Simulation summary

According to DFT (r2SCAN), amorphous Fe74Co16B10 (remark: a learned potential made the glass) has a density of 7.657 g/cm³, a mean coordination of 12.425, a mean bond length of 2.525 Å and a formation energy of 0.070 eV/atom.
At the DFT (r2SCAN) level, Zr$_{4}$TaB$_{2}$ (space group C2/m, No. 12) shows a density of 7.93 g/cm³, an energy above competing phases of 55 meV/atom, a cohesive energy of 6.58 eV/atom and a states at Fermi level of 0.45 per eV per atom.
According to DFT (r2SCAN), AlPtS$_{2}$ (space group R$\bar{3}$m, No. 166) has a density of 6.654 g/cm³, a mean distance to the nearest neighbour of 2.289 Å, a lattice constant a of 3.391 Å, a lattice constant c of 21.52 Å and a mean distance from the Pt site to its 2 nearest neighbours of 2.264 Å.
At the r2SCAN+rVV10 level, a-Ta$_{2}$O$_{5}$-ZrO$_{2}$-HfO$_{2}$-SiO$_{2}$ (29.8 mol% HfO$_{2}$, 19 mol% Ta$_{2}$O$_{5}$ and 14.3 mol% SiO$_{2}$, balance ZrO$_{2}$) (remark: a learned potential made the glass) shows a density of 6.64 g/cm³.
At the DFT (r2SCAN) level, Ag2CuSbS4 (space group I-42m) shows a density of 4.91 g/cm³, an energy above competing phases of 33 meV/atom, a cohesive energy of 3.20 eV/atom and a states at Fermi level of 0.00 per eV per atom.
According to DFT (r2SCAN), Sr$_{5}$ZnP$_{4}$ (space group Cmcm, No. 63) (NSP calculation) has a density of 3.53 g/cm³, a cohesive energy of 3.56 eV/atom and a states at Fermi level of 0.101 per eV per atom.
According to DFT (r2SCAN), Sr$_{2}$CoRh$_{2}$ (space group P$\bar{3}$m1, No. 164) has a density of 5.09 g/cm³, an energy above competing phases of 49 meV/atom, a cohesive energy of 3.98 eV/atom and a states at Fermi level of 0.77 per eV per atom.
At the DFT (r2SCAN) level, SmPdZn (space group P$\bar{6}$2m, No. 189) shows a density of 8.83 g/cm³, an energy above competing phases of 9 meV/atom and a states at Fermi level of 0.66 per eV per atom.
At the DFT (LDA) level, Zr$_{48}$CoSi$_{15}$ (space group P1, No. 1) shows a density of 6.49 g/cm³, an energy above competing phases of 32 meV/atom and a states at Fermi level of 1.01 per eV per atom.
At the DFT (r2SCAN) level, Si$_{3}$As$_{16}$ (space group I$\bar{4}$2d, No. 122) shows a density of 2.23 g/cm³ and a cohesive energy of 3.15 eV/atom.
At the DFT (r2SCAN) level, rhombohedral vanadium(III) oxide shows a density of 5.02 g/cm³, an energy above competing phases of -38 meV/atom and a cohesive energy of 6.23 eV/atom. As measured, it has a density of 5.016 g/cm³ (karelianite, corundum type, X-ray density) and a cohesive energy of 6.21 eV per atom (heats of formation).
According to DFT (r2SCAN), Pd8Si (space group P4/mmm) has a density of 10.78 g/cm³, an energy above competing phases of 7 meV/atom, a cohesive energy of 4.43 eV/atom and a states at Fermi level of 0.75 per eV per atom.
According to vdW-DF3-opt2, SnTe (tin(II) telluride) (space group Pnma, No. 62) has a density of 6.42 g/cm³ and an energy above competing phases of 28 meV/atom. As measured, SnTe (Fm-3m) has a density of 6.45 g/cm³ (298 K).
According to r2SCAN+rVV10, Sb$_{5}$Se$_{5}$S$_{2}$ (space group C2/m, No. 12) has a density of 5.47 g/cm³, an energy above competing phases of 87 meV/atom, a cohesive energy of 3.01 eV/atom and a states at Fermi level of 0.19 per eV per atom.
According to hybrid DFT (HSE06), CuMg$_{8}$Ni$_{15}$O$_{24}$ (space group Cm, No. 8) has a density of 5.76 g/cm³ and an energy above competing phases of 12 meV/atom.
According to r2SCAN+rVV10, Ba$_{2}$NiZn (space group P6$_{3}$/mmc, No. 194) has a density of 4.75 g/cm³, an energy above competing phases of 45 meV/atom, a cohesive energy of 2.85 eV/atom and a states at Fermi level of 0.62 per eV per atom.
At the DFT (r2SCAN) level, Mn2Co3Ga (space group Cmmm) shows a density of 8.36 g/cm³, an energy above competing phases of 45 meV/atom, a cohesive energy of 4.08 eV/atom and a states at Fermi level of 0.43 per eV per atom.
According to r2SCAN+rVV10, amorphous Ge34S55Te11 (remark: a learned potential made the glass) has a density of 3.275 g/cm³, a Young's modulus of 19.542 GPa, a mean coordination of 2.660, a mean bond length of 2.301 Å and a formation energy of -0.226 eV/atom.
According to DFT (r2SCAN), GaAl$_{5}$P$_{4}$Sb$_{2}$ (space group Cm, No. 8) has a density of 3.423 g/cm³, a mean distance to the nearest neighbour of 2.417 Å, a lattice constant a of 14.96 Å, a lattice constant b of 4.018 Å, a lattice constant c of 9.592 Å and a β of the conventional cell of 105.8 °.
According to DFT (r2SCAN), ordered CuIn$_{0.5}$Ga$_{0.5}$Te$_{2}$ (space group I$\bar{4}$, No. 82) has a density of 5.93 g/cm³, an energy above competing phases of 4 meV/atom and a cohesive energy of 3.11 eV/atom.
At the DFT (r2SCAN) level, Fe$_{6}$Ge$_{2}$Si (space group P$\bar{6}$2m, No. 189) shows a density of 7.72 g/cm³, an energy above competing phases of 53 meV/atom, a cohesive energy of 4.57 eV/atom and a states at Fermi level of 0.33 per eV per atom.
At the r2SCAN+rVV10 level, ZrCoIn (space group P$\bar{6}$2m, No. 189) shows a density of 8.37 g/cm³, an energy above competing phases of 58 meV/atom, a cohesive energy of 4.86 eV/atom and a states at Fermi level of 0.67 per eV per atom.
According to DFT (r2SCAN), LaCuTe (space group P4/nmm, No. 129) has a density of 6.538 g/cm³, a mean distance to the nearest neighbour of 3.143 Å, a lattice constant a of 4.446 Å, a lattice constant c of 8.483 Å and a mean distance from the Cu site to its 8 nearest neighbours of 3.118 Å.
According to DFT (r2SCAN), Sc2Ti2O7 (space group C2/m) has a density of 3.43 g/cm³ and a cohesive energy of 6.95 eV/atom.
According to r2SCAN+rVV10, amorphous Lu$_{2}$O$_{3}$-doped Ta$_{2}$O$_{5}$ (12 mol% Lu$_{2}$O$_{3}$) (remark: a learned potential made the glass) has a density of 7.812 g/cm³, a Young's modulus of 97.322 GPa, a mean coordination of the cations of 5.828, a mean bond length of 2.005 Å and a formation energy of -3.105 eV/atom.
At the DFT (r2SCAN) level, Mg$_{3}$GeSe$_{4}$ (space group I$\bar{4}$2m, No. 121) shows a density of 3.471 g/cm³, a mean distance to the nearest neighbour of 2.596 Å, a lattice constant a of 6.046 Å, a lattice constant c of 12.08 Å and a mean distance from the Ge site to its 4 nearest neighbours of 2.730 Å.
According to DFT (PBEsol), ScHfRe$_{3}$Al (space group P6$_{3}$mc, No. 186) has a density of 13.45 g/cm³, an energy above competing phases of -7 meV/atom and a states at Fermi level of 0.46 per eV per atom.
According to DFT (PBEsol), ScC (space group C2/c) has a density of 3.81 g/cm³ and a states at Fermi level of 0.35 per eV per atom. When ScC (Fm-3m) is measured, the density is 3.59 g/cm³.
According to DFT (r2SCAN), Sc6AlB10S2 (space group P-6m2) has a density of 3.65 g/cm³, an energy above competing phases of 124 meV/atom, a cohesive energy of 5.98 eV/atom and a states at Fermi level of 0.28 per eV per atom.
At the optB86b-vdW level, Pt4Ag (space group R-3m) shows a density of 18.88 g/cm³, an energy above competing phases of 21 meV/atom and a states at Fermi level of 1.44 per eV per atom.
At the r2SCAN+rVV10 level, HgIn$_{4}$Te$_{3}$ (space group I$\bar{4}$2m, No. 121) shows a density of 5.80 g/cm³, an energy above competing phases of 116 meV/atom, a cohesive energy of 2.57 eV/atom and a states at Fermi level of 0.01 per eV per atom.
According to hybrid DFT (HSE06), BaGaN (space group P4/nmm, No. 129) has a density of 5.54 g/cm³ and an energy above competing phases of 109 meV/atom.